Calculated properties

Compound	Space group	Method	Electronic specific heat coefficient γ calculated with r2SCAN [mJ/(mol K²)]
ThRh2Ge2	I4/mmm	r2SCAN with the coupling to phonons	12.41
B2 Dy1 Rh3	P6/mmm	r2SCAN with the coupling to phonons	8.86
H3 Nb1 Y1 Zr1	P4/nmm	r2SCAN with the coupling to phonons	10.53
YNb4TcRu4	R-3m	r2SCAN with the coupling to phonons	41.18
RuIrB4	Pmm2	r2SCAN with the coupling to phonons	21.04
Hf3MoTc2Ge3	Amm2	r2SCAN with the coupling to phonons	14.03
Ge1 Mo1 Nb2	Ama2	r2SCAN with the coupling to phonons	4.98
Ag5 Ge1	R32	r2SCAN with the coupling to phonons	6.41